Simulation summary

Compound	Symmetry	Theory	Result
orthorhombic Ca5V3O12	Pnma, No. 62	r2SCAN+U	unit cell volume (80 atoms) 1126 Å³
hexagonal ScPdSi	P-6m2, No. 187	LDA	unit cell volume (6 atoms) 94.84 Å³; volume per atom 15.81 Å³
Fe2Ni2Ir	P2/m	r2SCAN	unit cell volume 959.2 Å³; number of atoms in the cell 80
cubic MoOs2Al	Fm-3m, No. 225	MACE-MPA-0 (machine-learned potential)	unit cell volume 227.4 Å³; number of atoms in the cell 16
cubic dicalcium stannide	-	HSE06	unit cell volume (12 atoms) 432.9 Å³
cubic Au2Ge	Fm-3m, No. 225	AM05	unit cell volume 226.2 Å³; number of atoms in the cell 12
orthorhombic dicesium trisulfide (Cs2S3)	Cmc2_1, No. 36	PBEsol	unit cell volume (Z = 4) 661.7 Å³
rhombohedral Ag3TeS	R-3, No. 148	r2SCAN	unit cell volume (hexagonal axes) 654.6 Å³; number of formula units Z 6
trigonal TiMoS2Te2	P3m1, No. 156	vdW-DF-cx	unit cell volume (6 atoms) 132.7 Å³
Nb4CuC3Bi	P3m1	r2SCAN	unit cell volume (9 atoms) 127.9 Å³; volume per atom 14.21 Å³
orthorhombic RaAgAmTe3	Cmcm, No. 63	r2SCAN+rVV10	unit cell volume 813.4 Å³; number of atoms in the cell 24
KNa2RhH6	P-3m1	r2SCAN	unit cell volume 160.4 Å³; number of atoms in the cell 10
monoclinic Hg6B8O15	P2/c, No. 13	r2SCAN+rVV10	unit cell volume 747.0 Å³; number of atoms in the cell 58
RhVO4	Cmcm	r2SCAN+U	unit cell volume (24 atoms) 288.2 Å³
cubic antiperovskite Ca3GeO	Pm-3m, No. 221	MACE-MPA-0 (machine-learned potential)	unit cell volume 109.3 Å³; number of atoms in the cell 5
Zr2Se5S	Pm	rev-vdW-DF2	unit cell volume 186.7 Å³; number of atoms in the cell 8; volume per atom 23.34 Å³
tetragonal Al6P5As	P-4m2, No. 115	SCAN+rVV10	unit cell volume 248.7 Å³; number of atoms in the cell 12
tetragonal Ag2CdGeTe4	I-42m, No. 121	r2SCAN+SOC	unit cell volume 517.0 Å³; number of formula units Z 2
orthorhombic Pb2LaNbS2O4	Pmm2, No. 25	PBEsol	unit cell volume (10 atoms) 207.1 Å³
tetragonal YPt2Cu	I4/mmm, No. 139	r2SCAN	unit cell volume 135.4 Å³; number of formula units Z 2; volume per atom 16.93 Å³
monoclinic Ba3CoO6	C2/m, No. 12	HSE06	unit cell volume 317.3 Å³; number of atoms in the cell 20
orthorhombic PuSeBr	Pmmn, No. 59	r2SCAN+rVV10	unit cell volume 193.3 Å³; number of atoms in the cell 6
CuGe2As3	Imm2	PBEsol	unit cell volume 262.4 Å³; number of atoms in the cell 12; volume per atom 21.86 Å³
monoclinic Rb2SrSn2S4	C2/m, No. 12	r2SCAN+rVV10	unit cell volume 533.5 Å³; number of atoms in the cell 18